DFT results

Within DFT (PBEsol), TaPt6Si4 in P-6m2 is found to have a lowest optical phonon at the zone centre (negative if imaginary) of 22.29 cm⁻¹.